Calculated properties

HfPdPtCu (space group I-4m2) was studied in DFT (r2SCAN), where its resistivity times mean free path along worst axis equals 19.0 ×10⁻¹⁶ Ω m².
Co7 Cr1 (space group P-6m2) was studied in DFT (r2SCAN), where its resistivity times mean free path along worst axis equals 15.2 ×10⁻¹⁶ Ω m² and its spin polarisation of current equals 18 %.
Within DFT (r2SCAN), Ga1 S1 Sc4 Se2 (space group P2/m) is found to have a resistivity times mean free path along worst axis of 23.2 ×10⁻¹⁶ Ω m².
Within r²SCAN+U, Fe2 Nb1 O9 Sr3 (space group P-3m1) is found to have a resistivity times mean free path along worst axis of 131 ×10⁻¹⁶ Ω m² and a spin polarisation of current of 100 %.
Within DFT (r2SCAN), Ca2 Rh2 Tl3 (space group C2/m) is found to have a resistivity times mean free path along worst axis of 39.3 ×10⁻¹⁶ Ω m².
Fe6Rh5Pt (space group P2/m) was studied in DFT (r2SCAN), where its resistivity times mean free path along worst axis equals 13.1 ×10⁻¹⁶ Ω m² and its spin polarisation of current equals 58 %.
Within DFT (r2SCAN), La1 Sc2 Zn1 (space group P4/mmm) is found to have a resistivity times mean free path along worst axis of 233 ×10⁻¹⁶ Ω m².
Within DFT (r2SCAN), Au3 P1 (space group Pmmn) is found to have a resistivity times mean free path along worst axis of 33.5 ×10⁻¹⁶ Ω m².
FeCoPt3 (space group P21/m) was studied in DFT (r2SCAN), where its resistivity times mean free path along worst axis equals 16.3 ×10⁻¹⁶ Ω m² and its spin polarisation of current equals 75 %.
Within DFT (r2SCAN), Cd2 Mg6 Pd1 (space group P-62m) is found to have a resistivity times mean free path along worst axis of 14.9 ×10⁻¹⁶ Ω m².
Cu3 La4 Pt1 (space group Pmm2) was studied in DFT (r2SCAN), where its resistivity times mean free path along worst axis equals 22.9 ×10⁻¹⁶ Ω m² and its spin polarisation of current equals -12 %.
Ba2Au3Sn4Ge (space group P-4m2) was studied in DFT (r2SCAN), where its resistivity times mean free path along worst axis equals 50.2 ×10⁻¹⁶ Ω m².